compound	symmetry	functional	average distance between Al and its 6 nearest neighbours [Å]
monoclinic K2Al2SeS3	Cm	HSE06 hybrid DFT	2.489